beta-KBH4 by r²SCAN0 → volume of the conventional unit cell 142.9 Å³, number of atoms in the cell 12, volume per atom 11.91 Å³
In5P2As2Sb (Imm2) by LDA → unit cell volume 551.9 Å³, number of formula units Z 2
Zr15Ni16Sn14Sb2 (Fmm2) by r2SCAN → conventional cell volume (Z = 4) 3643 Å³, volume per atom 19.38 Å³
chalcopyrite CuGaTe2 by r2SCAN → unit-cell volume 437.1 Å³, number of atoms in the cell 16, volume per atom 27.32 Å³
alpha-Cs2MoO4 (Pnma) by r2SCAN → unit-cell volume 649.3 Å³, number of formula units Z 4, volume per atom 23.19 Å³
Cd5HgSe6 (P31m) by PBEsol → unit-cell volume (Z = 1) 339.0 Å³
YHfInAl (P4mm) by HSE06 → unit cell volume (4 atoms) 88.28 Å³
SiC (Imm2) by PET-OMat-S+D3(BJ) (machine-learned potential) → volume of the unit cell 89.34 Å³, number of formula units Z 4
Au6Cu (P4/mmm) by HSE06 → unit cell volume (7 atoms) 127.8 Å³
URuGa5 (P4/mmm) by r2SCAN (remark: not the ground state; doubtful) → volume of the unit cell (7 atoms) 126.7 Å³
PdIrGe (Pm) by revTPSS → unit cell volume (9 atoms) 133.1 Å³, volume per atom 14.79 Å³
Ta8Ag (C2/m) by r2SCAN → unit cell volume (18 atoms) 323.0 Å³
Zr5O2N5 (C2/m) by r2SCAN → unit cell volume 287.3 Å³, number of atoms in the cell 24, volume per atom 11.97 Å³
Cr3W2 (C2/m) by r2SCAN → unit cell volume 266.5 Å³, number of formula units Z 4
GaIn2P3 (P3m1) by PET-MAD-S 1.6 (machine-learned potential) → unit cell volume (Z = 1) 143.3 Å³
ScAsO4 (Cmmm) by WC → volume of the unit cell (12 atoms) 127.5 Å³, volume per atom 10.63 Å³
Si4CGe3 (I-42m) by PBEsol → cell volume 284.8 Å³, number of atoms in the cell 16
TiCo6Sn6 (P6/mmm) by r2SCAN → volume of the conventional unit cell 207.9 Å³, number of atoms in the cell 13, volume per atom 15.99 Å³
LaPdAu11 (C2/m) by r2SCAN → volume of the unit cell (26 atoms) 496.9 Å³
SnGe3SSe3 (Pm) by PBEsol → cell volume V 179.0 Å³, number of formula units Z 1, volume per atom 22.37 Å³
Ti5GaSb2 (I4/mcm) by r2SCAN → volume of the conventional unit cell 563.5 Å³, number of atoms in the cell 32, volume per atom 17.61 Å³
YZrSbO6 (P312) by SevenNet-l3i5 (machine-learned potential) → unit-cell volume 123.8 Å³, number of formula units Z 1, volume per atom 13.76 Å³
LaAlTiO5 (C2/c) by PBEsol → unit cell volume (32 atoms) 396.9 Å³
MgAu2Zn5 (C2/m) by PET-MAD-S 1.6 (machine-learned potential) → volume of the conventional unit cell 258.3 Å³, number of atoms in the cell 16
Pb7Bi4Se13 (C2/m) by revPBE → cell volume V (Z = 2) 1527 Å³, volume per atom 31.81 Å³
cubic SrF2 (Fm-3m) by PBEsol → volume of the conventional unit cell 191.9 Å³, number of atoms in the cell 12
Hf2InC (R3m) by HSE06 → unit cell volume (hexagonal axes) 211.9 Å³, number of atoms in the cell 12
YTi(PO4)2 (C2) by r²SCAN+U → unit-cell volume 288.5 Å³, number of formula units Z 2
GaN by WC → cell volume (4 atoms) 45.64 Å³, volume per atom 11.41 Å³
Nb2CoIrNi8 (P-4m2) by SevenNet-l3i5 (machine-learned potential) → conventional cell volume 146.9 Å³, number of formula units Z 1
NaNO2 (Imm2) by BLYP → volume of the unit cell (8 atoms) 114.8 Å³
Mg6Pd3Sn (P4/mmm) by PBEsol → unit-cell volume (10 atoms) 185.1 Å³